Simulation summary

At the r²SCAN+rVV10 level, NiCoLa2 (R3m) shows a total magnetic moment per atom of 0.00 Bohr magnetons per atom.
At the DFT (r2SCAN) level, Sr2H3Br (P-3m1) shows a m_n* parallel to the (001) plane of 0.56 m0 and a m_e*[001] of 0.49 m0.
According to r²SCAN+U, the (110) surface of KFePdF6 (I4/mmm) has a surface energy γ of 0.56 J/m^2.
At the DFT-PBEsol level, Ag2Cs3Cl2Br3 (I4/mmm) (under uniaxial strain of +1% in the [110] direction) shows a lowest optical phonon frequency at Γ (imaginary shown as negative) of 15.83 cm⁻¹, an average high-frequency dielectric constant of 3.228 and a n_∞ (orientational average) of 1.797.